Within r²SCAN+rVV10, NH4CuPO4·H2O (P21/c) is found to have a volume of the conventional unit cell of 469.3 Å³ and a number of atoms in the cell of 56.

SbInSe3 (R3c) was studied in HSE12s, where its unit cell volume (hexagonal axes) equals 863.4 Å³, its number of formula units Z equals 6 and its volume per atom equals 28.78 Å³.

Within PBEsol, HfMoS3 (P21/m) is found to have a cell volume V of 173.6 Å³, a number of formula units Z of 2 and a volume per atom of 17.36 Å³.

Within PW91, B2 CoGa (Pm-3m) is found to have a unit cell volume (Z = 1) of 23.96 Å³.

Within r²SCAN, In2AlP2As (P3m1) is found to have a unit cell volume of 148.4 Å³, a number of atoms in the cell of 6 and a volume per atom of 24.73 Å³.

Li3Zn2 (R-3m) was studied in PBEsol, where its cell volume V (hexagonal axes, Z = 3) equals 218.9 Å³.

TmMgSn (I4/mmm) was studied in r²SCAN, where its volume of the unit cell equals 295.7 Å³ and its number of formula units Z equals 4.

Pb3Zr2S7 (I4/mmm) was studied in LDA, where its conventional cell volume (24 atoms) equals 571.0 Å³ and its volume per atom equals 23.79 Å³.

CaTi3VSiN3 (Cmcm) was studied in r²SCAN, where its unit cell volume equals 479.9 Å³ and its number of formula units Z equals 4.

Co (Fm-3m) was studied in PBEsol, where its unit cell volume (4 atoms) equals 41.52 Å³.

Within r²SCAN+rVV10, indium monotelluride (P63/mmc) is found to have a volume of the unit cell of 287.4 Å³, a number of atoms in the cell of 8 and a volume per atom of 35.92 Å³.

TiS2 (P63mc) was studied in r²SCAN+D3(BJ)-ATM, where its unit cell volume (6 atoms) equals 117.8 Å³ and its volume per atom equals 19.63 Å³.

Within PBE+D3(BJ), TaMoS4 (Pm) is found to have a unit-cell volume of 106.5 Å³ and a number of atoms in the cell of 6.

CaSnGe (P3m1) was studied in r²SCAN, where its volume of the unit cell equals 80.40 Å³ and its number of atoms in the cell equals 3.

Within PET-MAD-S 1.6 (machine-learned potential), K2CdSnS4 (I-4) is found to have a unit cell volume of 459.3 Å³ and a number of formula units Z of 2.

Within rVV10, Pt2Se3Te (Pm) is found to have a conventional cell volume of 276.0 Å³, a number of formula units Z of 2 and a volume per atom of 23.00 Å³.